| crystal | symmetry | system | method | remark | result | expt. |
|---|---|---|---|---|---|---|
| cobalt triantimonide skutterudite | - | - | PBE | - | C33 182 GPa; C44 49.7 GPa; C66 49.7 GPa | - |
| Ba2PdPt2 | C2/c | - | r2SCAN | - | DOS(EF) (with SOC) 0.27 per eV per atom | - |
| Mg2CdS3 | P-3m1, #164 | - | r2SCANh | - | calculated lowest direct bandgap 3.57 eV; calculated Eg^SOC 2.87 eV; density 3.85 g/cm³; energy relative to competing phases 44 meV per atom | - |
| VP4/In2AsP(001) interface | - | - | r2SCAN | - | energy per unit interface area 0.98 J m-2 | - |
| Ba4BiSbO | I4mm, #107 | - | r2SCAN with spin–orbit coupling | The undoped crystal's own electrons and holes change the coefficient by 10 μV/K or more up to 10¹⁹ per cm³ at 900 K, and the second set's often at heavier doping and lower temperature too. Those values hang on the gap, and on giving electrons and holes the same relaxation time. r2SCAN usually makes a gap too narrow. HSE06 gives these bands a gap of 0.70 eV | relaxation-time-normalized electrical conductivity of the undoped crystal at 300 K 2.6e-05 ×10¹⁸ per Ω m s; relaxation-time-normalized electrical conductivity of the undoped crystal at 600 K 0.014 ×10¹⁸ per Ω m s; relaxation-time-normalized electrical conductivity of the undoped crystal at 900 K 0.14 ×10¹⁸ per Ω m s | - |
| CsBrO3 | R3m | - | r2SCAN | - | hole effective mass in the ab plane 4.9 m_e; hole effective mass along c 1.6 m_e | - |
| half-Heusler TiIrAs | F-43m | (110) surface, 10.4 Å film | HSE06 | doubtful: it includes the strain energy of another functional's geometry | surface energy γ 1.96 J m-2 | - |
| Er5Pt2Tl4 | Pbam | - | r2SCAN | - | ΔEf -0.82 eV/atom | - |
| Ga0.5625In0.4375P/ZnTe0.75S0.25 heterojunction, (110) orientation, at the in-plane lattice constant of GaAs0.75Sb0.25 | - | - | HSE06 with spin–orbit coupling | - | valence band discontinuity ΔEv (positive if higher in Ga0.5625In0.4375P) -0.272 eV; calculated band gap Eg of Ga0.5625In0.4375P 1.56 eV; calculated band gap Eg of ZnTe0.75S0.25 1.88 eV | - |
| (331) ordered Mg0.75Hg0.25Te surface | P-43m, #215 | - | r2SCAN | - | surface energy γ 0.40 J m-2 | - |
| CoRhAs | P4/nmm, #129 | - | r2SCAN | - | second-order elastic constant C11 271 GPa; second-order elastic constant C12 145 GPa; second-order elastic constant C13 155 GPa; second-order elastic constant C33 377 GPa; second-order elastic constant C44 62.1 GPa; second-order elastic constant C66 91.7 GPa | - |
| PtPb4 | P4/nbm | - | r2SCAN | - | maximum ρλ over the transport axes 17.2 ×10⁻¹⁶ Ω m² | - |
| hcp cadmium | - | - | revPBE | - | aggregate shear modulus 10.1 GPa; isotropic modulus of elasticity E 27.7 GPa; isotropic Poisson's ratio 0.365; C11 62.1 GPa; C12 38.1 GPa; C13 24.8 GPa | shear modulus = 25 GPa (hcp, 300 K, approximate), Young's modulus = 62.3 GPa (hexagonal close-packed), Poisson's ratio = 0.3 (293 K, isotropic solid), C11 = 121 GPa (hexagonal, single crystal, 293 K, ultrasonic), C12 = 39.72 GPa (hcp, single crystal, 300 K, adiabatic), C13 = 39.9 GPa (hexagonal, single crystal, 300 K) |
| amorphous Ti90Ta10 oxide | - | - | r2SCAN | a learned potential made the glass | dielectric constant κ (static) 30.086 | - |
| ordered LiTa0.75Nb0.25O3 | R3, #146 | - | r2SCAN shifted to the HSE06 gap | - | ordinary refractive index at 589 nm 2.17; refractive index n in the crystallographic c direction at λ = 589 nm 2.13 | - |
| MoB2O6 | C2, #5 | - | HSE06 | - | calculated lowest direct bandgap 4.30 eV | - |
| YAu6Zn6 | P6/mmm, #191 | - | r2SCAN | - | partial DOS of Y 4d states at EF per eV and Y atom 0.44; partial DOS of Au 5d states at EF per eV and Au atom 0.050; partial DOS of Zn 3d states at EF per eV and Zn atom 0.006 | - |
| ScRuZn5 | P4/mmm, #123 | under biaxial strain of +1.2% in the (001) plane | MS-PBEl | - | N(E) within ~0.2 eV of EF 0.595 states/eV per atom | - |
| cubic ZrN(100)/tetragonal SrGa4(112) | - | - | r2SCAN+rVV10 | - | W_sep 1.68 J m-2; minimum interfacial distance 2.83 Å; work function of ZrN minus that of SrGa4 -1.67 eV | - |
| CaNiO3 | P6_3mc, #186 | - | r2SCAN+U | has imaginary modes | minimum phonon frequency (negative if imaginary) -156 cm^-1; highest phonon frequency ω_max 720 cm^-1 | - |
| Fr3ZnF6 | Fm-3m, #225 | - | r2SCAN | - | main component Vzz of the EFG tensor at F 11.3 ×10²¹ V/m²; F quadrupolar asymmetry parameter ηQ 0.00 | - |
| Y3IrGa3 | C2/m, #12 | - | r2SCAN, for the best-conducting or the mean polarisation | above a zero of ε1 at 0.42 eV that is too damped to count | lowest plasmon energy for the electric field along the most conductive direction or averaged over directions 13.99 eV | - |
| KYTe2 | R-3m, #166 | - | PBEsol | - | C44 20.19 GPa; ω_max(Γ) of the simulation cell 181.9 cm^-1; VRH Poisson's ratio 0.247; isotropic aggregate VP 3.427 km s⁻¹; aggregate shear-wave velocity VS 1.987 km s⁻¹; Debye temperature derived from elastic moduli 202.0 K | - |
| C14H8N2Se | P2_1, #4 | - | HSE06 | - | calculated electronic band gap 1.29 eV | - |
| Be2Am2SiO7 | P-42_1m, #113 | - | r2SCAN | - | energy separation to the next valence band of the same spin 0.00 eV | - |
| RbGdP4O12 | P2_1/c, #14 | - | r2SCAN | - | second-order elastic constant C11 95.5 GPa; second-order elastic constant C12 40.2 GPa; second-order elastic constant C13 34.8 GPa; second-order elastic constant C22 105 GPa; second-order elastic constant C23 51.2 GPa; second-order elastic constant C33 111 GPa | - |
| Tl3In3CrBr8 | C2/m, #12 | - | r2SCAN+U+rVV10 | - | mean combined spin moment of each Cr atom and the polarization it induces 4 μB | - |
| C10H22O4SeSn2 | P-1, #2 | - | HSE06 | - | calculated electronic band gap of a single layer 4.97 eV | - |
| Sr2RhIr3As4 | P-4m2 | - | r2SCAN | - | partial DOS of Sr 4d states at EF per eV and Sr atom 0.29; partial DOS of Rh 4d states at EF per eV and Rh atom 0.74; partial DOS of Ir 5d states at EF per eV and Ir atom 0.46; partial DOS of As 4s states at EF per eV and As atom 0.020; partial DOS of As 4p states at EF per eV and As atom 0.30 | - |
| ordered Mg0.2Cd0.4Hg0.4Se | Imm2, #44 | - | r2SCAN+SOC | - | calculated lowest direct bandgap 0.459 eV | - |
| CsMnP4O12 | P2_1, #4 | - | r2SCAN+U | without LO-TO splitting | highest optical phonon frequency at Γ 1329 cm^-1 | - |
| X1-neodymium monosilicate | - | - | HSE06 | 4f levels left out | calculated lowest direct bandgap 6.44 eV | - |